Calculated properties

Calculations on TiWCu (space group No. 129) with the bands' velocities (r2SCAN, with PBEsol's spin-orbit correction) yield a Drude plasma energy at the r2SCAN level, with any correction for the spin-orbit interaction of 4.28 eV.